Simulation summary

With DFT (r2SCAN), we obtain for ZnNiOS (P63mc, #186) a mean Bader charge (Zn) of 1.04 e, a mean Bader charge (Ni) of 1.15 e, a mean Bader charge (O) of -1.21 e and a mean Bader charge (S) of -0.98 e.